DFT results

Calculations on BeHg3S4 (I-42m, no. 121) (element: Hg) with r2SCAN, harmonic, at constant volume yield a r2SCAN harmonic phonon heat capacity at 298 K of 179.2 J/(mol K). Calculations on W2CuAl5 (P-4m2) (element: W) with r2SCAN, harmonic, at constant volume yield a r2SCAN harmonic phonon heat capacity at 298 K of 173.6 J/(mol K).